Computed values

ordered Hf0.75Ti0.25B2 (P6/mmm, no. 191) | GGA-PBEsol | mean linear expansion coefficient α at 300 K: 4.760 ppm/°C | mean Gruneisen parameter ⟨γ⟩ (300 K): 1.357 | C_p at 300 K: 47.43 J/(mol K) | 298.15 K entropy: 38.37 J/(mol K)
AsBa2H (R-3m, no. 166), temperature: 300 | PET-OMat, anharmonic (SCPH), at 300 K, on a structure that the potential relaxed and DFT didn't | equilibrium volume at 300 K (SCPH, MLIP): 34.52 Å^3/atom | vibrational entropy at 300 K from SCPH with a machine-learning potential: 161.2 J/(mol K)
AlCrF4Li6O4 (P2/c, no. 13) | harmonic phonons (r2SCAN+U, with PBEsol+U's Born charges) | vibrational entropy at 298 K (r2SCAN+U): 242 J/(mol K) | min ω_ph(q) over cell-doubling q (r2SCAN+U, < 0 if imaginary): 60 cm^-1 | first phononic bandgap edge ratio f_upper/f_lower from r2SCAN+U (1 when there is no gap): 1 | r2SCAN+U wavenumber of the highest optical mode at Γ excluding the non-analytical term: 732 cm^-1 | largest imaginary phonon frequency (r2SCAN+U, reported as negative, 0 if none): 0 cm^-1 | lowest optical phonon frequency at Γ from r2SCAN+U (negative if imaginary): 116 cm^-1
Heusler AlCu2Zr | GGA-PBEsol | frequency of the lowest Γ-point optical mode (negative values denote imaginary frequencies): 134.7 cm^-1 | mean linear expansion coefficient α at 300 K: 11.17 ppm/°C | mean Gruneisen parameter ⟨γ⟩ (300 K): 1.773 | C_p at 300 K: 95.92 J/(mol K) | 298.15 K entropy: 133.24 J/(mol K)